First-principles data

trigonal Nb2V2CN in P3m1 by MACE-MPA-0 (machine-learned potential) → ΔH_f -0.66 eV/atom
BeCdSi2As4 in I-4, at 600 K by DFT-r2SCAN → lattice contribution to the thermal conductivity along a within one grain of size 100 nm 4.0 W/(m·K), b-axis lattice thermal conductivity of a single 100 nm grain 4.0 W/(m·K), κ_L along c in a single 100 nm grain 2.9 W/(m·K)
La2MgRh0.25Ti0.75O6 in P21/c, random substitutional alloy by DFT-r2SCAN → energy of mixing 0.7 meV per atom, Ω (regular solution model) 0.036 eV per shared site, net spin moment m_s 0.02 μB per atom, D_calc 6.24 g/cc, excess volume relative to Vegard's law 0.0 %
InAlTe3 in Cc, Te on In's site by DFT-HSE06 (remark: further charges may be stable) → transition level ε(1−/3−) measured from the VBM 1.42 eV, transition level ε(1−/3−) measured down from the CBM 0.18 eV
Sb8Se3 in R-3m by r2SCAN+rVV10 → electronic density of states at the Fermi level N(E_F) 0.058 per eV per atom
orthorhombic Ga3Al3Rh4Ir2 in Pmmm, 1 + 1 superlattice by DFT-PBEsol → DOS near E_F (about ±0.4 eV) 0.368 states/eV per atom, modulus of rigidity (Hill average) 88.10 GPa, polycrystalline Young's modulus (Hill) 233.8 GPa, VRH Poisson's ratio 0.327, isotropic aggregate V_P 5.514 km s⁻¹, polycrystalline shear wave velocity 2.797 km s⁻¹
tetragonal Al2Zn2Ca in P4/nmm by DFT-HSE06 → lowest zone-center optical phonon frequency (negative if imaginary) 79.36 cm^-1
tetragonal LiRh2Si2 in P4/mbm by SevenNet-0 (machine-learned potential) → cell volume per atom 13.8 Å3/atom
Sc2CuAg3 in P4mm by DFT-r2SCAN → cell volume per atom 17.6 Å3/atom
tetragonal Bi2O2Se(101) with an orthorhombic BaPd(010) overlayer by r2SCAN+rVV10 (remark: this method failed a lab check: work of separation) → work of separation 1.23 J/m²
monoclinic ThLi2K2O4 in C2/m, -2.25% biaxial strain in the (001) plane, other dimensions held by DFT-r2SCAN → energy relative to the unstrained structure 7.619 meV per atom, average in-plane normal stress (+ tensile, − compressive) -3.584 GPa
tetragonal IrHfInO6 in P42nm by DFT-r2SCAN → maximum spin moment within an atomic sphere 0.80 μ_B, altermagnetic stabilisation energy, min E_other − min E_AM -22 meV per magnetic atom
NbRu6Al5 in Immm by DFT-r2SCAN → plasma frequency ω_p 4.2 eV, root-mean-square Fermi velocity 0.38 ×10⁶ m/s, ω_log 22 meV, ħω̄_2 25 meV, electron-phonon coupling constant λ times mean square phonon energy 180 meV², phonon energy at which the cumulative electron-phonon coupling λ(ω) reaches half its total 21 meV
ZnSnSbAs in R3m, at 300 K by r2SCAN+rVV10 → κ_L along a 13 W/(m·K), κ_lat (b axis) 13 W/(m·K), LTC along the c-axis 6.4 W/(m·K)
(100) orthorhombic Al4BaO7 surface in Pmn21, a half layer of BaO termination above Al, from the bulk band edges by DFT-HSE06 → CBM depth below vacuum 0.77 eV
tetragonal In5MnHf in P4/mmm by DFT-r2SCAN → electronic density of states at the Fermi level N(E_F) 0.35 per eV per atom
(100) FeSi-type OsSi surface in P213, Os termination above Si, from the bulk band edges by DFT-r2SCAN → CBM depth below vacuum 4.28 eV
rhombohedral SnZnRh4Sc2 in R-3m by r2SCAN+rVV10 → DOS near E_F (about ±0.4 eV) 0.281 states/eV per atom
Al7P2As3Sb2 in R3m, -3% biaxial strain in the (10-10) plane by DFT-HSE06 → theoretical min. direct gap 1.015 eV, energy relative to the unstrained structure 20.72 meV per atom, average in-plane normal stress (+ tensile, − compressive) -4.739 GPa
tetragonal Ru2CaSrGe2 in P4mm by DFT-r2SCAN (remark: metallic, and in good metals electrons carry most of the heat) → ratio of bulk modulus to shear modulus 1.53, longitudinal wave velocity 4.26 km s⁻¹, transverse sound velocity 2.51 km s⁻¹, average sound velocity 2.78 km s⁻¹, Debye temperature (Θ_D) 296 K, κ_min 0.66 W/(m·K)
rhombohedral Al10ZnO16 in R3m, Si-on-Al substitution, site 3a at 0 0 0.31 by r2SCAN with HSE06 band edges (remark: further charges may be stable) → number of singly occupied orbitals in the +1 charge state 0.00, number of singly occupied orbitals in the 0 charge state 1
Cu2ZnIn2S5 in Cm, F on S's site, site 2a at 0.5 0 0.77 by DFT-HSE06 → transition level ε(1+/0) measured from the VBM 1.14 eV, transition level ε(1+/0) measured down from the CBM 0.02 eV
wurtzite AlN in P63mc, Ti on Al's site by r2SCAN with HSE06 band edges → number of singly occupied orbitals in the +1 charge state 0.00, number of singly occupied orbitals in the 0 charge state 1, number of singly occupied orbitals in the -1 charge state 2
interface between TiN(001) and CaTiO3(100) by r2SCAN+rVV10 (remark: this method failed a lab check: a work of adhesion's change between two substrates) → work of separation 1.49 J/m², work of adhesion W_ad (at most 2γ_metal) 1.49 J/m², wetting angle 99 degrees
rhombohedral Al2O3(01-12) with a 3C-Ag(110) overlayer, fit 2 by r2SCAN+rVV10 → closest atomic contact across the interface 2.33 Å, interfacial dipole 0.470 eV
triclinic C26H17F2NO4 in P-1, at 6 GPa by SevenNet-0+D3(BJ) (machine-learned potential) → lowest zone-center optical phonon frequency (negative if imaginary) 56.20 cm^-1
tetragonal BeZn3Te4 in I-42m, hole carriers by HSE06 + SOC → S (600 K, doping 1e+18 cm⁻³) 546 μV K⁻¹, S (600 K, doping 1e+19 cm⁻³) 350 μV K⁻¹, S (600 K, doping 1e+20 cm⁻³) 168 μV K⁻¹, S (600 K, doping 1e+21 cm⁻³) 55 μV K⁻¹
orthorhombic Tl5Tb3 in Cmcm by DFT-r2SCAN → elastic constant C44 19.2 GPa, elastic constant C55 22.6 GPa, elastic constant C66 32.7 GPa
monoclinic Pb2AgK3O6 in C2/m by DFT-r2SCAN → theoretical E_g^dir 0.42 eV, bandgap calculated with spin–orbit coupling (SOC) 0.29 eV
MgLu3O in Pm-3m, on the lattice of MgLa3O by LAK → DOS near E_F (about ±0.2 eV) 0.712 states/eV per atom
Sc6InGa2S3 in C2/m by DFT-r2SCAN → lowest zone-center optical phonon frequency (negative if imaginary) 50.63 cm^-1
CaCdGe in P-62m by r2SCAN + SOC (remark: The undoped crystal's own electrons and holes change the coefficient by 10 μV/K or more up to 10²⁰ per cm³ at 300 K, up to 10²⁰ at 600 K and up to 10²⁰ at 900 K, and the second set's often at heavier doping and lower temperature too. Those values, of which some even have their sign reversed, hang on the overlap, and on giving electrons and holes the same relaxation time. r2SCAN can close a real gap. HSE06 gives these bands no gap) → Seebeck coefficient S_a of the undoped material at room temperature -32 μV K⁻¹, Seebeck coefficient S_a of the undoped material at 600 K -94 μV K⁻¹, Seebeck coefficient S_a of the undoped material at 900 K -108 μV K⁻¹, S_c (undoped, 300 K) -11 μV K⁻¹, S_c (undoped, 600 K) -33 μV K⁻¹, S_c (undoped, 900 K) -45 μV K⁻¹